DFT results

| Compound | Symmetry | Theory | Result |
|---|---|---|---|
| monoclinic TaNb3Pt4Si4 | #6 | r²SCAN | cell volume 182.0 Å³; number of formula units Z 1; volume per atom 15.17 Å³ |
| Y2NiAg | Amm2 | HSE06 | unit cell volume (Z = 2) 180.6 Å³; volume per atom 22.57 Å³ |
| rhombohedral Hg2SSe | #166 | PBEsol | unit cell volume (hexagonal axes) 258.8 Å³; number of formula units Z 3 |
| monoclinic Hf2ZrS4Se2 | #12 | vdW-DF-C09 | volume of the conventional unit cell 406.6 Å³; number of atoms in the cell 18 |
| cubic aluminium vanadate | #216 | CHGNet 0.3.0 (machine-learned potential) | unit cell volume (24 atoms) 521.7 Å³ |
| orthorhombic Y3AuO | #62 | r2SCAN+rVV10 | volume of the unit cell (20 atoms) 419.4 Å³ |
| CuAu-ordered Ga2AsP | - | SevenNet-l3i5 (machine-learned potential) | volume of the conventional unit cell 88.43 Å³; number of formula units Z 1 |
| cubic Mg4GaNbO8 | #216 | PET-MAD-S 1.6 (machine-learned potential) | cell volume V (56 atoms) 596.6 Å³ |
| rhombohedral TlGeCl3 | #148 | PBE | unit cell volume (hexagonal axes) 1128 Å³; number of atoms in the cell 30 |
| orthorhombic Cs2U2Te5 | #64 | r2SCAN+rVV10 | unit-cell volume 1342 Å³; number of atoms in the cell 36; volume per atom 37.28 Å³ |
| tetragonal Ti2MoNi | #123 | TM | unit-cell volume (Z = 1) 58.11 Å³ |
| trigonal RuAgCu2 | #156 | PBEsol | unit cell volume (4 atoms) 53.39 Å³ |
| tetragonal FeCo4Ga3 | #123 | PBEsol | unit cell volume (8 atoms) 90.98 Å³ |
| tetragonal Sr2BiCl2 | #139 | HSE06 | unit cell volume (10 atoms) 327.2 Å³ |
| tetragonal Hf2CN | #123 | r²SCAN | cell volume V 47.78 Å³; number of formula units Z 1; volume per atom 11.95 Å³ |
| Hf2TlC MAX phase | - | r²SCAN | unit-cell volume (Z = 2) 142.0 Å³; volume per atom 17.75 Å³ |
| cubic ordered ZnS0.5Se0.5 | #216 | Stillinger-Weber (force field) | cell volume 1372 Å³; number of atoms in the cell 64 |
| SbGa3P3As | R3m | r2SCAN+SOC | volume of the unit cell (hexagonal axes) 554.7 Å³; number of formula units Z 3 |
| monoclinic Ti2PdIn | #11 | r²SCAN | unit cell volume (Z = 2) 138.6 Å³; volume per atom 17.33 Å³ |
| ZrPtS4 | P2/m | PBE+D3(BJ) | conventional cell volume (6 atoms) 117.8 Å³ |
| white tin (tin) | - | PBEsol | unit cell volume (4 atoms) 107.6 Å³; volume per atom 26.89 Å³ |
| tetragonal Rb4HfTe4 | #121 | PET-MAD-S 1.6 (machine-learned potential) | volume of the unit cell (18 atoms) 821.1 Å³ |
| rhombohedral Hg2PBr | #166 | r²SCAN | volume of the conventional unit cell (hexagonal axes) 291.7 Å³; number of formula units Z 3 |
| tetragonal Ba2Mn2Zn2As2Te3 | #119 | r2SCAN+rVV10 | volume of the conventional unit cell 601.3 Å³; number of atoms in the cell 22 |
| cubic Ba2SnRuO6 | #225 | PBEsol | unit-cell volume (40 atoms) 534.3 Å³ |
| orthorhombic Zr2Co2Ag | #71 | PBEsol | volume of the conventional unit cell (Z = 2) 159.5 Å³ |
| aluminogermanate sodalite Li4Al3Ge3O12Cl | - | r²SCAN | volume of the conventional unit cell (Z = 2) 633.9 Å³; volume per atom 13.78 Å³ |
| zincblende Si0.5Ge0.5 | - | PET-OMAD-S (machine-learned potential) | unit cell volume 169.7 Å³; number of atoms in the cell 8 |
| monoclinic Hg3S2Cl2 | #12 | r²SCAN | volume of the conventional unit cell (28 atoms) 765.2 Å³; volume per atom 27.33 Å³ |
| hexagonal NbV2Re6N6 | #194 | r²SCAN | unit cell volume (Z = 2) 317.1 Å³ |
| orthorhombic Fe5Ir3 | #65 | r²SCAN | unit cell volume 211.2 Å³; number of atoms in the cell 16 |
| hexagonal digallium triselenide | #178 | PBEsol | unit-cell volume (30 atoms) 741.5 Å³ |